DFT results

- orthorhombic vanadium nickel arsenide (VNiAs) [No. 62]: PET-MAD-S 1.6 (machine-learned potential) conventional cell volume (Z = 4) 153.4 Å³
- RbBaAlF6 [P3m1]: r²SCAN conventional cell volume 127.1 Å³, number of atoms in the cell 9
- tetragonal europium silver nickel phosphide (EuAgNiP2) [No. 119]: PBEsol conventional cell volume 161.3 Å³, number of formula units Z 2
- monoclinic palladium copper germanide (Pd5CuGe) [No. 15]: r²SCAN conventional cell volume (Z = 4) 413.8 Å³